Computed values

At the r²SCAN+U level, RbK2NpBr6 (P21/c) shows an energy above hull (E_hull) of 31 meV per atom and a mass per unit volume of 3.77 g/cm3.
At the r²SCAN+U level, Sr5Ca3Mn7TiO24 (#8) shows an energy above hull (E_hull) of 38 meV per atom and a mass per unit volume of 5.26 g/cm3.
At the r²SCAN+rVV10 level, KNaLa2Br8 (#10) shows an energy above hull (E_hull) of 100 meV per atom, an E_coh of 3.94 eV atom⁻¹ and a mass per unit volume of 3.74 g/cm3.
At the r²SCAN+rVV10 level, MnH3C7O3 (#2) shows an energy above hull (E_hull) of 383 meV per atom, an E_coh of 5.56 eV atom⁻¹ and a mass per unit volume of 1.98 g/cm3.
According to r²SCAN, Gd3BiO7 (#2) has an energy above hull (E_hull) of 0.0 meV per atom, an E_coh of 6.03 eV atom⁻¹, a mass per unit volume of 8.34 g/cm3 and a DFT+SOC formation energy of -2.871 eV atom⁻¹.
At the r²SCAN level, RbErP2O7 (#14) (remark: 4f levels left out) shows an energy above hull (E_hull) of 0.0 meV per atom and a mass per unit volume of 4.05 g/cm3.
According to r²SCAN+U, Cr2UTcO8 (#65) has an energy above hull (E_hull) of 68 meV per atom and a mass per unit volume of 7.02 g/cm3.
At the r²SCAN+rVV10 level, Mo3Te2Se4 (P-6m2) shows an energy above hull (E_hull) of 37 meV per atom, an E_coh of 4.33 eV atom⁻¹, a mass per unit volume of 6.93 g/cm3 and a DFT+SOC formation energy of -0.563 eV atom⁻¹.
According to r²SCAN+rVV10, Na3BaSr2BiAs2 (#38) has an energy above hull (E_hull) of 24 meV per atom, an E_coh of 3.04 eV atom⁻¹, a mass per unit volume of 4.62 g/cm3 and a DFT+SOC formation energy of -1.010 eV atom⁻¹.
At the r²SCAN+rVV10 level, BaHgBr6 (#10) shows an energy above hull (E_hull) of 74 meV per atom, an E_coh of 2.57 eV atom⁻¹, a mass per unit volume of 4.68 g/cm3 and a DFT+SOC formation energy of -1.084 eV atom⁻¹.
At the r²SCAN+rVV10 level, AlICl6 (P21) shows an energy above hull (E_hull) of 9 meV per atom, an E_coh of 2.73 eV atom⁻¹, a mass per unit volume of 2.68 g/cm3 and a DFT+SOC formation energy of -1.098 eV atom⁻¹. In the lab, AlICl6 (monoclinic) shows a density of 2.64 g/cm³ (single crystal, X-ray density, single-crystal X-ray diffraction).
According to r²SCAN+rVV10, Ag3TeS3Br (#160) has an energy above hull (E_hull) of 5 meV per atom, an E_coh of 3.01 eV atom⁻¹, a mass per unit volume of 5.19 g/cm3 and a DFT+SOC formation energy of -0.162 eV atom⁻¹.
According to r²SCAN+rVV10, Ba2TiSe5 (#14) has an energy above hull (E_hull) of 0.0 meV per atom, an E_coh of 4.62 eV atom⁻¹ and a mass per unit volume of 5.19 g/cm3.
At the r²SCAN+rVV10 level, strontium nitride iodide (#194) shows an energy above hull (E_hull) of 0.0 meV per atom, an E_coh of 3.88 eV atom⁻¹, a mass per unit volume of 4.94 g/cm3 and a DFT+SOC formation energy of -1.343 eV atom⁻¹.
At the r²SCAN+rVV10 level, C20H8F12N2O8Ru2 (P-1) shows an energy above hull (E_hull) of 226 meV per atom, an E_coh of 5.23 eV atom⁻¹ and a mass per unit volume of 2.31 g/cm3.
According to r²SCAN+rVV10, orthorhombic cesium lead bromide has an energy above hull (E_hull) of 14 meV per atom, an E_coh of 3.14 eV atom⁻¹, a mass per unit volume of 4.92 g/cm3 and a DFT+SOC formation energy of -1.422 eV atom⁻¹. Experimentally, it has a density of 4.86 g/cm³ (orthorhombic).